r2SCAN predicts that Tm3InN [Pm-3m] has a shortest Tm–N bond length of 2.35 Å and a shortest Tm–In bond length of 3.32 Å.

r2SCAN gives orthorhombic AlCoTa [No. 63] a shortest Co–Al bond length of 2.51 Å and a shortest Ta–Co bond length of 2.56 Å.